Calculated properties

Task: estimate the r2SCAN meta-GGA result for Mo2P3F3 (space group Cmmm, no. 65) (under 1.5 GPa).
Answer: computed Eg 0.00 eV

In the lab, MgSe (F-43m) shows a band gap of 4.05 eV (zinc blende, 300 K).
Task: estimate the GW (G₀W₀@PBEsol) result for zinc-blende MgSe (space group F-43m).
Answer: computed Eg 4.06 eV

Task: estimate the HSE06 hybrid DFT result for BaHgTiSe4 (space group I-4, no. 82).
Answer: computed Eg 1.13 eV

Task: estimate the an optimally tuned hybrid with spin-orbit coupling result for ScRhTe (space group F-43m, no. 216).
Answer: computed Eg 0.80 eV